At the HSE06 level, PbIn2BaCl6 (space group R3) shows a CBM effective mass of 1.28 m0. At the r²SCAN level, a (112) slab of MnCaC (space group P42/nnm) (slab: large) shows a r²SCAN ΔE_ads(H) of -0.95 eV, a r²SCAN ΔE_ads(N) of -1.74 eV and a difference in adsorption energies (H minus N) at the r²SCAN level of 0.79 eV. At the r²SCAN level, a (103) slab of ordered Mg0.25Zn0.75Se (space group I-42m) shows a surface energy of 0.57 J/m^2. At the r²SCAN level, Ga5Mn2 (space group P4/mbm) (remark: metallic, and in good metals electrons carry most of the heat) shows an electronic thermal conductivity at 300 K from the Wiedemann–Franz law (PBEsol) of 21 W m⁻¹ K⁻¹, a B/G ratio of 1.42, a longitudinal elastic wave velocity (v_l) of 4.76 km/s, a S-wave velocity V_S of 2.87 km/s, an average acoustic velocity of 3.18 km/s, a Debye temperature T_D of 385 K and a minimum phonon thermal conductivity of 0.97 W m⁻¹ K⁻¹. At the r²SCAN+rVV10 level, Zn3Ge2Te5 (space group Cm) shows a formation energy per atom of -0.25 eV/atom. According to r²SCAN, Ti2Pd2Co2ZnAl (space group P-4m2) has a calculated E_g of 0.00 eV. At the r²SCAN level, GaZnPtBa (space group R3m) shows a B_0 of 64 GPa. At the r²SCAN+rVV10 level, CePb2Tl3Te6 (space group C2/m) shows a Pb-site V_zz of -2.64 ×10²¹ V/m² and an electric field gradient asymmetry η at the lead nucleus of 0.66. According to r²SCAN+rVV10, CrTeSe4 (space group P2/m) has an E_exfol of 20.25 meV Å⁻². At the r²SCAN level, Pt2SrSbAs (space group P4/nmm) shows a density of states at the Fermi level of 0.53 per eV per atom. According to r²SCAN, ScNaB2O5 (space group P21/c) has a Sc quadrupolar coupling constant C_Q (absolute value) of 12.3 MHz and a maximum scandium nuclear quadrupole resonance (NQR) frequency of 2.55 MHz. At the r²SCAN level, IrSrF6 (space group R-3) (remark: has imaginary modes) shows a most negative phonon frequency of -30 cm-1, a frequency of the highest phonon mode of 633 cm-1 and a frequency of the highest longitudinal optical (LO) mode at the Γ point of 633 cm-1. At the PBEsol level, Cd3Al3Sb3SO2 (space group Cm) shows a lowest optical-branch frequency at the BZ center (negative for an imaginary mode) of 46.90 cm-1. According to r²SCAN, ZnSrBaP2 (space group Cmc21) has a hole effective mass (harmonic mean over directions) of 0.377 m0. At the the study of adsorption in HSE06 (starting from r²SCAN's structures) level, a (100) slab of β-Ga2O3 (space group C2/m) shows a HSE06 adsorption energy of OH of 2.49 eV. At the r²SCAN level, SnZnLa (space group P-6m2) shows a crystal density of 6.78 g/cc.